DFT results

Task: estimate the r2SCAN+U result for CrMn2KO6 (Cmcm, orthorhombic).
Answer: cell volume (40 atoms) 555.6 Å³

Task: estimate the PET-OMAD-S (machine-learned potential) result for HfSc2N3 (Immm, orthorhombic).
Answer: cell volume (12 atoms) 133.9 Å³ and volume per atom 11.16 Å³

Q: What does MS-PBEl give for GaAg2BaGe (I-4m2, tetragonal)?
A: The unit-cell volume is 238.1 Å³ and the number of formula units Z is 2.

Q: What does PET-OMat-S (machine-learned potential) give for Ir3Ti3GeSi2 (P-62m, hexagonal)?
A: The volume of the conventional unit cell is 135.1 Å³ and the number of formula units Z is 1.